Computed values

Formula	Theory	Remark	Result	lab value
ZnSe(110) on a GaAs(110) substrate	r2SCAN+rVV10	this method missed its lab check	conduction band offset (ZnSe relative to GaAs) 0.00 eV	the interface of GaAs with ZnSe: conduction band offset 0.05 eV (ZnSe's edge is the higher, (100) face, crystalline ZnSe on GaAs(100), photoemission)
BeSe(110) on a cubic ZnS(110) substrate	r2SCAN+rVV10 with dielectric-dependent hybrid r2SCAN band edges	this method missed its lab check	conduction band offset (BeSe relative to ZnS) 0.36 eV	-
Sb2TeSe2(0001) on a B(01-12) substrate	r2SCAN+rVV10 with HSE06 band edges	-	conduction band offset (Sb2TeSe2 relative to B) -1.40 eV	-
Bi2Te3(0001) on a MoSe2(0001) substrate	r2SCAN+rVV10 with HSE06 band edges	-	conduction band offset (Bi2Te3 relative to MoSe2) -1.17 eV	-
Sr3BiN(110) on an InSb(110) substrate	r2SCAN+rVV10 with HSE06 band edges	-	conduction band offset (Sr3BiN relative to InSb) 0.64 eV	-
ZnTe(110) on an InP(110) substrate	r2SCAN+rVV10 with dielectric-dependent hybrid r2SCAN band edges	this method missed its lab check	conduction band offset (ZnTe relative to InP) 0.98 eV	-
GeSb2Te4(0001) on an AlSb(111)B substrate	r2SCAN+rVV10 with HSE06 band edges	-	conduction band offset (GeSb2Te4 relative to AlSb) -1.55 eV	-
CuInSe2(110) on a CuGaSe2(110) substrate	r2SCAN+rVV10	this method missed its lab check	conduction band offset (CuInSe2 relative to CuGaSe2) -0.51 eV	-
InP(110) on a CuInSe2(110) substrate	r2SCAN+rVV10 with dielectric-dependent hybrid r2SCAN band edges	this method missed its lab check	conduction band offset (InP relative to CuInSe2) 0.52 eV	-